With DFT (PBEsol), we obtain for ZnCdSn2As4 (space group I-4, no. 82) a unit cell volume of 422.4 Å³ and a number of formula units Z of 2.
With PET-OMat-S (machine-learned potential), we obtain for Ta2Ir12AlGa (space group I4/mmm) a conventional cell volume of 474.0 Å³ and a number of formula units Z of 2.
Calculations on AsS (space group F-43m, no. 216) with r2SCAN+D3(BJ) yield a cell volume V of 203.2 Å³, a number of formula units Z of 4 and a volume per atom of 25.40 Å³.
With WC, we obtain for MgZn2Se3 (space group I-4m2, no. 119) a cell volume (Z = 2) of 282.6 Å³ and a volume per atom of 23.55 Å³.
Calculations on Zr3Cd (space group P4/mmm) with r2SCAN meta-GGA yield a cell volume of 90.40 Å³ and a number of formula units Z of 1.
With r2SCAN meta-GGA, we obtain for YBe4Al (space group F-43m, no. 216) a unit cell volume (24 atoms) of 311.0 Å³.
Calculations on Ga2GeSi2Te3 (space group R3m, no. 160) with optB86b-vdW yield a cell volume V (hexagonal axes, 48 atoms) of 1306 Å³ and a volume per atom of 27.21 Å³.
With DFT (PBEsol), we obtain for SrCu2Sb2 (space group P4/nmm, no. 129) a unit cell volume of 218.2 Å³, a number of formula units Z of 2 and a volume per atom of 21.82 Å³.
With DFT (PBEsol), we obtain for MgYAl (space group P6_3/mmc, no. 194) a volume of the unit cell (6 atoms) of 134.0 Å³.
Calculations on CoIrSi (space group P6_3/mmc, no. 194) with DFT (PBEsol) yield a unit cell volume of 71.17 Å³ and a number of atoms in the cell of 6.
Calculations on ordered Hf0.5Zr0.5O2 (space group P-4m2, no. 115) with MACE-MPA-0 (machine-learned potential) yield a unit cell volume of 69.21 Å³, a number of atoms in the cell of 6 and a volume per atom of 11.53 Å³.
With r2SCAN meta-GGA, we obtain for La4AgZn (space group P4/mmm, no. 123) a cell volume V of 185.6 Å³, a number of formula units Z of 1 and a volume per atom of 30.93 Å³.
With r2SCAN+rVV10, we obtain for Rb2HfF6 (space group P-3m1, no. 164) a volume of the conventional unit cell (9 atoms) of 148.7 Å³ and a volume per atom of 16.52 Å³.
Calculations on Cu2WS2Se2 (space group Fmm2, no. 42) with MACE-MPA-0+D3(BJ) (machine-learned potential) yield a unit-cell volume of 618.2 Å³ and a number of formula units Z of 4.
Calculations on PtAl4Ge (space group P4/mmm, no. 123) with PET-MAD-S 1.6 (machine-learned potential) yield a unit cell volume of 105.8 Å³ and a number of formula units Z of 1.
With HSE06+D3, we obtain for Au2SnSe2S (space group Cmc2_1, no. 36) a volume of the conventional unit cell of 586.8 Å³, a number of formula units Z of 4 and a volume per atom of 24.45 Å³.